DFT results

In4AlP3As2 (Imm2) | TASK | hole conductivity effective mass (directional harmonic mean) 0.348 m0